Crystal  Functional  Remark  Result
Ag(111) [Fm3̄m]/AlNbO₄(110) [C2/m] junction  r2SCAN+rVV10  this method failed a lab check: work of separation  work of separation 0.74 J/m²
IrSi(010) [Pnma]/Na₂PtO₂(011) [Immm] junction  r2SCAN+rVV10  this method failed a lab check: work of separation  work of separation 0.743 J/m²
MgSe(100) [Fm3̄m]/Bi₂MoO₆(100) [Pca2₁] junction  r2SCAN+rVV10  -  work of separation 1.10 J/m²; shortest distance across 1.96 Å; interface dipole -0.513 eV
Ir(111) [Fm3̄m]/CuAl₂(110) [I4/mcm] junction  r2SCAN+rVV10  -  work of separation 5.30 J/m²; shortest distance across 2.47 Å; contact potential 1.05 eV
P63/mmc MgMoN2(0001) on R-3m Sr3V2O8(0001)  r2SCAN+rVV10  -  work of separation 2.26 J/m²; shortest distance across 2.08 Å; interface dipole 2.67 eV
TaN(101̄1) [P6̄2m]/W₂C(101) [Pbcn] junction  r2SCAN+rVV10  -  work of separation 3.54 J/m²; shortest distance across 2.05 Å; contact potential -0.46 eV
P63/mmc Mg(10-10) on P-3m1 Ti2O(01-11)  r2SCAN+rVV10  -  work of separation 1.89 J/m²; shortest distance across 2.25 Å; contact potential 0.107 eV
P63mc BeO(10-10) on I-42d MgSiAs2(110)  r2SCAN+rVV10  -  work of separation 0.971 J/m²; shortest distance across 1.82 Å; interface dipole -0.870 eV
WSi₂(001) [I4/mmm]/BaTe(100) [Fm3̄m] junction  r2SCAN+rVV10  this method failed a lab check: work of separation  work of separation 0.89 J/m²
W(111) [Pm3̄n]/BaMg₂Sb₂(0001) [P3̄m1] junction  r2SCAN+rVV10  this method failed a lab check: work of separation  work of separation 2.49 J/m²
I4/mcm Fe2B(101) on P21/c Ba3P14(010)  r2SCAN+rVV10  this method failed a lab check: work of separation  work of separation 2.06 J/m²
AlInP₂(100) [P4̄m2] [zincblende (110)]/K₃P(0001) [P6₃/mmc] junction, lattice match 2  r2SCAN+rVV10  -  work of separation 0.676 J/m²; shortest distance across 2.56 Å; interface dipole 2.42 eV